DFT (r2SCAN) run on In5Sn7 (Pmm2), 119Sn Mössbauer spectrum finished: mean isomer shift against CaSnO3 or SnO2 = 2.88 mm/s
DFT (r2SCAN) run on La2RhPd3Sn2 (P3m1), 119Sn Mössbauer spectrum finished: mean isomer shift against CaSnO3 or SnO2 = 1.67 mm/s
r2SCAN+rVV10 run on monoclinic Sn5BiSe6 (C2/m, No. 12), 119Sn Mössbauer effect finished: mean isomer shift against CaSnO3 or SnO2 = 3.64 mm/s
r2SCAN+rVV10 run on Na2Sn5Br12 (C2/m), 119Sn Mössbauer spectrum finished: mean isomer shift against CaSnO3 or SnO2 = 3.94 mm/s
DFT (r2SCAN) run on Ca3YSn12 (P4/mmm), 119Sn Mössbauer spectrum finished: mean isomer shift against CaSnO3 or SnO2 = 2.55 mm/s
DFT (r2SCAN) run on orthorhombic Sn4Ni4Y3 (Immm, No. 71), 119Sn Mössbauer effect finished: mean isomer shift against CaSnO3 or SnO2 = 1.69 mm/s
DFT (r2SCAN) run on SnP2O6 (C2/c), 119Sn Mössbauer spectrum finished: mean isomer shift against CaSnO3 or SnO2 = 4.32 mm/s